Simulation summary

monoclinic NP₂Ti₆ [C2/m] was studied in DFT (r2SCAN), where its absorption cross section per particle volume (C_abs/V) for a small sphere immersed in water, 400 to 700 nm equals 15 μm²/μm³ and its absorption cross section per particle volume (C_abs/V) for a small sphere immersed in water, 700 to 1350 nm equals 4.9 μm²/μm³.
Within DFT (r2SCAN), tetragonal GaPd₂Pt [P4/mbm] is found to have an absorption cross section per particle volume (C_abs/V) for a small sphere immersed in water, 400 to 700 nm of 14 μm²/μm³ and an absorption cross section per particle volume (C_abs/V) for a small sphere immersed in water, 700 to 1350 nm of 4.3 μm²/μm³.
hexagonal BaFe₃Ge₂ [P6₃/mmc] was studied in DFT (r2SCAN), where its absorption cross section per particle volume (C_abs/V) for a small sphere immersed in water, 400 to 700 nm equals 22 μm²/μm³ and its absorption cross section per particle volume (C_abs/V) for a small sphere immersed in water, 700 to 1350 nm equals 7.4 μm²/μm³.
Within DFT (r2SCAN), V2RuB2 [Cmmm] is found to have an absorption cross section per particle volume (C_abs/V) for a small sphere immersed in water, 400 to 700 nm of 9.2 μm²/μm³ and an absorption cross section per particle volume (C_abs/V) for a small sphere immersed in water, 700 to 1350 nm of 4.1 μm²/μm³.
hexagonal C₃Ti₄Zn [P6₃/mmc] was studied in DFT (r2SCAN), where its absorption cross section per particle volume (C_abs/V) for a small sphere immersed in water, 400 to 700 nm equals 13 μm²/μm³ and its absorption cross section per particle volume (C_abs/V) for a small sphere immersed in water, 700 to 1350 nm equals 7.1 μm²/μm³.
Within r²SCAN+rVV10, monoclinic AsLa₆P₃Se₂ [C2/m] is found to have an absorption cross section per particle volume (C_abs/V) for a small sphere immersed in water, 400 to 700 nm of 9.2 μm²/μm³ and an absorption cross section per particle volume (C_abs/V) for a small sphere immersed in water, 700 to 1350 nm of 15 μm²/μm³.
Within DFT (r2SCAN), tetragonal CdF₁₂Hg₄ [I4/mmm] is found to have an absorption cross section per particle volume (C_abs/V) for a small sphere immersed in water, 400 to 700 nm of 9.7 μm²/μm³ and an absorption cross section per particle volume (C_abs/V) for a small sphere immersed in water, 700 to 1350 nm of 26 μm²/μm³.
Within DFT (r2SCAN), orthorhombic Cu₅Ga₇Sr [Imm2] is found to have an absorption cross section per particle volume (C_abs/V) for a small sphere immersed in water, 400 to 700 nm of 11 μm²/μm³ and an absorption cross section per particle volume (C_abs/V) for a small sphere immersed in water, 700 to 1350 nm of 3.0 μm²/μm³.
Mg2AlB6 [Pbam] was studied in DFT (r2SCAN), where its absorption cross section per particle volume (C_abs/V) for a small sphere immersed in water, 400 to 700 nm equals 31 μm²/μm³ and its absorption cross section per particle volume (C_abs/V) for a small sphere immersed in water, 700 to 1350 nm equals 5.4 μm²/μm³.
trigonal Cu₄GaPt [P3̄m1] was studied in DFT (r2SCAN), where its absorption cross section per particle volume (C_abs/V) for a small sphere immersed in water, 400 to 700 nm equals 27 μm²/μm³ and its absorption cross section per particle volume (C_abs/V) for a small sphere immersed in water, 700 to 1350 nm equals 3.2 μm²/μm³.
Within DFT (r2SCAN), hexagonal CGaMoTa [P6̄m2] is found to have an absorption cross section per particle volume (C_abs/V) for a small sphere immersed in water, 400 to 700 nm of 14 μm²/μm³ and an absorption cross section per particle volume (C_abs/V) for a small sphere immersed in water, 700 to 1350 nm of 4.7 μm²/μm³.
Within DFT (r2SCAN), LaMgPt [Pnma] is found to have an absorption cross section per particle volume (C_abs/V) for a small sphere immersed in water, 400 to 700 nm of 24 μm²/μm³ and an absorption cross section per particle volume (C_abs/V) for a small sphere immersed in water, 700 to 1350 nm of 5.7 μm²/μm³.
EuOsRhSi2 [I-4m2] was studied in DFT (r2SCAN), where its absorption cross section per particle volume (C_abs/V) for a small sphere immersed in water, 400 to 700 nm equals 17 μm²/μm³ and its absorption cross section per particle volume (C_abs/V) for a small sphere immersed in water, 700 to 1350 nm equals 7.7 μm²/μm³.
Within DFT (r2SCAN), tetragonal CuP₂Sm [I4/mmm] is found to have an absorption cross section per particle volume (C_abs/V) for a small sphere immersed in water, 400 to 700 nm of 16 μm²/μm³ and an absorption cross section per particle volume (C_abs/V) for a small sphere immersed in water, 700 to 1350 nm of 6.3 μm²/μm³.
monoclinic AsSb₂TeY₄ [P2/m] was studied in r²SCAN+rVV10, where its absorption cross section per particle volume (C_abs/V) for a small sphere immersed in water, 400 to 700 nm equals 11 μm²/μm³ and its absorption cross section per particle volume (C_abs/V) for a small sphere immersed in water, 700 to 1350 nm equals 6.4 μm²/μm³.
Within DFT (r2SCAN), monoclinic Ge₃NiSc₂ [Cm] is found to have an absorption cross section per particle volume (C_abs/V) for a small sphere immersed in water, 400 to 700 nm of 13 μm²/μm³ and an absorption cross section per particle volume (C_abs/V) for a small sphere immersed in water, 700 to 1350 nm of 5.0 μm²/μm³.